DFT results

Nb1 Se1 Te1, two-dimensional (2D) nanosheet, bilayer, parallel stacking, Se above a hollow site by r²SCAN+D3(BJ) -> electronic density of states near the Fermi level (within about 0.2 eV) 0.953 states/eV per atom, bilayer binding energy 0.441 J m-2
orthorhombic rhodium germanide Rh2Ge (space group Pnma) by r²SCAN -> ρλ figure of merit along the worst transport axis 16.2 ×10⁻¹⁶ Ω m²
trigonal lead nickel molybdenum oxide PbNiMo2O8 (space group P-3m1) by HSE06 -> theoretical Eg 4.47 eV
monoclinic Ba2 H7 O7 Tl1 (space group C2/c) by r²SCAN -> frequency of the highest polar LO mode 3778 cm^-1
rhombohedral Ag1 Ca1 Cl1 Se1 (space group R-3m) by rVV10 -> lowest ω_opt(Γ) (< 0 if imaginary) 49.86 cm^-1
SrZrO3(110) (Pm-3m)/Ca2Ta2O7(110) (Fd-3m) junction by r²SCAN+rVV10 -> work of interfacial separation 1.31 J m-2, smallest cross-interface atomic separation 1.94 Å, interfacial dipole 0.333 eV
Th3Co3Sb4 (space group I-43d) by r²SCAN -> bare conduction-electron plasma energy Ep 0.94 eV, lowest-energy plasmon 15.55 eV, solar absorptance of an opaque sample 53 %, daylight transmission at 10 nm thickness 26 %, mean imaginary dielectric constant ε₂ due to interband transitions at wavelengths of 800 to 2500 nm 17
cubic germanium telluride, CB electrons by r²SCAN+SOC (remark: The undoped crystal's own electrons and holes change the coefficient by 10 μV/K or more up to 10¹⁹ per cm³ at 300 K, up to 10²⁰ at 600 K and up to 10²⁰ at 900 K, and the second set's often at heavier doping and lower temperature too. Those values, of which some even have their sign reversed, hang on the gap, and on giving electrons and holes the same relaxation time. r2SCAN can close a real gap. HSE06 gives these bands a gap of 0.29 eV) -> peak thermoelectric power factor per relaxation time at 300 K 62 ×10¹⁰ W/(m K² s), peak thermoelectric power factor per relaxation time at 600 K 220 ×10¹⁰ W/(m K² s), peak thermoelectric power factor per relaxation time at 900 K 410 ×10¹⁰ W/(m K² s)
GaAs, Co migration by the interstitial mechanism, zinc-blende, charge +1, unpaired electrons: 2 by HSE06 (remark: The search reached its limit of time before it had tried every likely hop, so a lower path is likelier than usual) -> three-dimensional diffusion barrier 0.61 eV
(0 1 0) orthorhombic yttrium germanide Y3Ge5 surface (space group Fdd2) by r²SCAN -> γ_surf 0.82 J m-2
monoclinic gallium(III) telluride (Ga2Te3) (space group Cc), antisite Ga on the Te sublattice, 4a position with (x, y, z) = (0.13, 0.42, 0.36) by r²SCAN+rVV10 with HSE06 band edges (remark: further charges may be stable) -> transition level ε(+1/-1) measured from the VBM 0.58 eV, transition level ε(+1/-1) measured down from the CBM 0.77 eV, transition level ε(-1/-3) measured from the VBM 1.34 eV, transition level ε(-1/-3) measured down from the CBM 0.01 eV
tetragonal bismuth indium tantalum oxide BiInTaO6 (space group P4_2nm) by r²SCAN -> formation energy per atom -2.03 eV per atom